crystal & space group & system & functional & remark & result \\
\hline
monoclinic NO$_{2}$ & - & - & PET-MAD-S 1.6+D3(BJ) (machine-learned potential) & - & frequency of the lowest Γ-point optical mode (negative values denote imaginary frequencies) 45.35 cm-1 \\
Pd$_{3}$Co$_{2}$ & C2/m & - & AM05 & - & magnetic moment 0.96 μB/atom \\
Mg3Hg2Te5 & I-4m2 & - & DFT-PBEsol & - & Debye temperature from elastic constants 156.8 K \\
YPdAs & Pnma & - & r2SCAN + SOC & The undoped crystal's own electrons and holes change the coefficient by 10 μV/K or more up to 10¹⁹ per cm³ at 300 K, up to 10²⁰ at 600 K and up to 10²⁰ at 900 K, and the second set's often at heavier doping and lower temperature too. Those values, of which some even have their sign reversed, hang on the gap, and on giving electrons and holes the same relaxation time. r2SCAN can close a real gap. HSE06 gives these bands a gap of 0.02 eV & undoped thermopower at 300 K with ∇T along a 8 uV/K; undoped thermopower at 600 K with ∇T along a -59 uV/K; undoped thermopower at 900 K with ∇T along a -73 uV/K; undoped b-axis Seebeck coefficient at 300 K 31 uV/K; undoped b-axis Seebeck coefficient at 600 K 22 uV/K; undoped b-axis Seebeck coefficient at 900 K 12 uV/K \\
GaHf$_{4}$C$_{2}$Te & P$\bar{6}$m2 & - & DFT-r2SCAN & - & shortest Hf–C distance 2.30 angstrom; shortest Hf–Te distance 2.91 angstrom; shortest Hf–Ga distance 2.94 angstrom \\
Y2MgCu2 & P4/mbm & - & DFT-r2SCAN & - & 1D u$_{rms}$(Y) at 298 K 0.110 angstrom; 1D u$_{rms}$(Mg) at 298 K 0.120 angstrom; 1D u$_{rms}$(Cu) at 298 K 0.117 angstrom \\
AuAsO$_{4}$ & C2/c & vacant gold site (Va$_{Au}$) & r2SCAN with HSE06 band edges & - & (+1/−1) transition level above the valence band 1.80 eV; (+1/−1) transition level below the conduction band 1.92 eV; (−1/−2) double acceptor level above the valence band 3.08 eV; (−1/−2) double acceptor level below the conduction band 0.64 eV; (−2/−3) triple acceptor level above the valence band 3.53 eV; (−2/−3) triple acceptor level below the conduction band 0.19 eV \\
Ru$_{2}$MgBa$_{3}$O$_{9}$ & P6$_{3}$/mmc & (10$\bar{1}$0)-oriented surface, Ba$_{2}$O$_{2}$ (out of Ba$_{2}$Ru$_{2}$O$_{2}$) termination above 2 O, 2 Ru (out of Ba$_{2}$Ru$_{2}$O$_{2}$) and 4 O, from the bulk band edges & DFT-r2SCAN & - & surface ionization potential 3.41 eV \\